DFT results

| Crystal | Space group | Functional | Remark | Result |
|---|---|---|---|---|
| In2B2As3P | Fmm2, no. 42 | DFT-PBE | - | cell volume V 643.9 Å³; number of atoms in the cell 32 |
| GaIn2BAs4 | P3m1, no. 156 | DFT-PBEsol | - | unit cell volume 183.9 Å³; number of formula units Z 1; volume per atom 22.99 Å³ |
| MnHg2Sn2 | Fmmm, no. 69 | DFT-PBEsol | - | unit cell volume 446.3 Å³; number of formula units Z 4 |
| YAsO2S | P3m1, no. 156 | DFT-PBEsol | - | volume of the conventional unit cell 75.15 Å³; number of formula units Z 1 |
| Sr6Pd2Au | P-31m, no. 162 | DFT-r2SCAN | - | volume of the conventional unit cell (Z = 1) 355.5 Å³ |
| MgYAg | P-62m, no. 189 | MACE-MPA-0 (machine-learned potential) | - | cell volume V (Z = 3) 214.9 Å³ |
| CrP4 | Immm, no. 71 | DFT-r2SCAN | doubtful: it relaxed to a cell whose proportions differ from the given one's by over 8% | unit cell volume (Z = 2) 195.5 Å³ |
| Sn2Pb3Si3 | Amm2, no. 38 | r2SCAN+SOC | - | unit cell volume (16 atoms) 495.5 Å³ |